According to r2SCAN, ordered Mg$_{0.5}$Hg$_{0.5}$S [Pmc2$_{1}$, No. 26] has a distance to the convex hull of 35 meV/atom, a cohesive energy E$_{c}$ of 2.94 eV per atom, a D$_{calc}$ of 4.94 g/cm³ and a ΔE$_{f}$ with SOC of -0.930 eV per atom.
At the SCAN+rVV10 level, Al$_{3}$Ga$_{5}$P$_{4}$As$_{4}$ [P$\bar{1}$, No. 2] (remark: doubtful: it includes the strain energy of another functional's geometry) shows a formation energy from the elements of -0.09 eV per atom.